Calculated properties

| Formula | Symmetry | Theory | Remark | Result |
|---|---|---|---|---|
| LaCu2BS4 | I-42m | DFT-r2SCAN | - | cell volume (16 atoms) 278.7 Å³ |
| AgCl3FeI | #1 | DFT-r2SCAN | - | cell volume 188.2 Å³; number of formula units Z 1 |
| SrTe | #194 | DFT-PBE | - | cell volume (Z = 4) 305.5 Å³; volume per atom 38.19 Å³ |
| CdS3Se2Zn4 | #71 | DFT-PBEsol | - | cell volume 351.5 Å³; number of formula units Z 2; volume per atom 17.58 Å³ |
| La3Co2B2N3 | I4/mmm | DFT-r2SCAN | - | cell volume (Z = 2) 278.4 Å³ |
| stannite Cu2HgGeTe4 | I-42m | MN15 | - | cell volume (16 atoms) 455.7 Å³ |
| face-centered cubic W | - | GFN1-xTB (tight binding) | - | cell volume 67.42 Å³; number of atoms in the cell 4 |
| BiO2PSr5 | #8 | MACE-MPA-0 (machine-learned potential) | - | cell volume (18 atoms) 503.1 Å³; volume per atom 27.95 Å³ |
| zinc-blende AsGa | - | DFT-PBE | - | cell volume 192.0 Å³; number of formula units Z 4 |
| Ca3Fe2O12Re2 | #1 | r2SCAN+U | - | cell volume 226.9 Å³; number of atoms in the cell 19; volume per atom 11.94 Å³ |
| CrI2 | #141 | r2SCAN+rVV10 | - | cell volume (24 atoms) 791.8 Å³ |
| CdNSbSi | #156 | DFT-PBE | - | cell volume (4 atoms) 86.75 Å³ |
| CPbSiSn | #156 | PW91 | - | cell volume (4 atoms) 91.27 Å³ |
| CsPdRbSe2 | #12 | r2SCAN+SOC | - | cell volume 625.2 Å³; number of atoms in the cell 20 |
| Fe6Al2GaB6 | C2/m | SevenNet-0 (machine-learned potential) | - | cell volume (30 atoms) 278.8 Å³ |
| As2Ga4PSb | #6 | DFT-PBE | - | cell volume 195.6 Å³; number of formula units Z 1 |
| IrNi6PtSi8 | #6 | GFN1-xTB (tight binding) | doubtful: it relaxed to a cell whose proportions differ from the given one's by over 8% | cell volume (16 atoms) 230.4 Å³ |
| In3PbSb3Sn2 | #146 | DFT-r2SCAN | - | cell volume (hexagonal axes, Z = 3) 804.9 Å³ |
| Al4Co3Rh | #123 | DFT-PBEsol | - | cell volume (8 atoms) 93.96 Å³ |
| NbO8ScSi2 | #82 | PET-OMat-S+D3(BJ) (machine-learned potential) | - | cell volume 229.0 Å³; number of formula units Z 2; volume per atom 9.541 Å³ |
| B6O9Te2Zr | #150 | r2SCAN+rVV10 | - | cell volume 253.4 Å³; number of formula units Z 1 |
| NiAs-type PtSn | #194 | DFT-PBEsol | - | cell volume (Z = 2) 80.17 Å³ |
| CdO6Zn5 | #8 | DFT-PBE | - | cell volume (Z = 2) 314.7 Å³ |
| PdRh2Sn4 | #12 | DFT-r2SCAN | - | cell volume 285.0 Å³; number of formula units Z 2 |